DFT results

Formula	Space group	Functional	Result
tetragonal PdS	P42/mmc	r²SCAN+rVV10	cell volume (4 atoms) 74.40 Å³; volume per atom 18.60 Å³
orthorhombic BaYCuS3	Cmcm	MACE-MPA-0 (machine-learned potential)	cell volume 561.5 Å³; number of formula units Z 4
1T-PtTe2	-	vdW-DF-cx	cell volume (Z = 1) 75.56 Å³; volume per atom 25.19 Å³
orthorhombic TiIr	Pnma	HSE06 hybrid DFT	cell volume (8 atoms) 120.1 Å³
tetragonal CaHI	P4/nmm	HSE06+D3	cell volume 132.4 Å³; number of atoms in the cell 6; volume per atom 22.07 Å³
monoclinic Sn2Pb2Si4C5Ge3	Pm	r2SCAN meta-GGA	cell volume (Z = 1) 282.7 Å³
zvyagintsevite (Pd3Pb)	-	r2SCAN meta-GGA	cell volume (Z = 1) 67.68 Å³
rhombohedral In3SbTe6	R3m	PBE+D3(BJ)	cell volume (hexagonal axes, 30 atoms) 911.5 Å³; volume per atom 30.38 Å³
ScMnIr	Imma	GGA-PBEsol	cell volume (12 atoms) 182.6 Å³
KCuHfSe3	P21/m	HSE06 hybrid DFT	cell volume 303.7 Å³; number of formula units Z 2
ZnAl2Te4	P-42m	r2SCAN meta-GGA	cell volume 215.5 Å³; number of formula units Z 1; volume per atom 30.79 Å³
tetragonal KCaP	P4/nmm	r²SCAN+rVV10	cell volume (6 atoms) 184.9 Å³
monoclinic La4SiO8	C2/m	r2SCAN meta-GGA	cell volume (Z = 2) 425.5 Å³
trigonal Ba7Ca16BeBr48	P31m	r²SCAN0	cell volume 2636 Å³; number of formula units Z 1
cubic Rb2CoF6	Fm-3m	r2SCAN meta-GGA	cell volume 610.8 Å³; number of atoms in the cell 36; volume per atom 16.97 Å³
tetragonal Mg6PtAg	I4/mmm	r2SCAN meta-GGA	cell volume (Z = 2) 307.1 Å³
orthorhombic CuVO3	Fmmm	r²SCAN+rVV10	cell volume (Z = 8) 586.8 Å³
monoclinic TaVO5	Pm	GGA-PBE	cell volume (Z = 1) 90.29 Å³
monoclinic NaLi5Cl4Br2	C2/m	DFT-LDA	cell volume 424.9 Å³; number of formula units Z 2
CuSbTe	Pmn21	PET-OMat-S (machine-learned potential)	cell volume 145.5 Å³; number of formula units Z 2
MgHgO2	R-3m	r2SCAN meta-GGA	cell volume (hexagonal axes, 12 atoms) 160.0 Å³
monoclinic Mg3InSb3	P2/m	r2SCAN meta-GGA	cell volume 438.3 Å³; number of atoms in the cell 14
Sc2InGaN4	Pm	GGA-PBEsol	cell volume 110.3 Å³; number of atoms in the cell 8
hexagonal Ga3PAs2	P63mc	DFT-LDA	cell volume (Z = 2) 258.4 Å³
antiperovskite MgNi3C	-	GGA-PBE	cell volume (Z = 1) 55.70 Å³; volume per atom 11.14 Å³
triclinic Sc3AsO6	P-1	r²SCAN+rVV10	cell volume (Z = 4) 484.0 Å³
LiLaRhSi2	F222	MACE-MPA-0 (machine-learned potential)	cell volume (Z = 4) 360.2 Å³
Ag2S3	Fdd2	r²SCAN+D3(BJ)-ATM	cell volume 906.0 Å³; number of formula units Z 8
monoclinic Ra(NO3)2	P21/m	r²SCAN+rVV10	cell volume 277.4 Å³; number of formula units Z 2
rhombohedral Pb3Zn2Te5	R-3m	GGA-PBEsol	cell volume (hexagonal axes) 863.4 Å³; number of atoms in the cell 30
tau-Ta2Ni21B6	-	r2SCAN meta-GGA	cell volume (Z = 4) 1133 Å³
orthorhombic Li2BaSrP2	Imm2	optB88-vdW	cell volume 579.2 Å³; number of formula units Z 4; volume per atom 24.13 Å³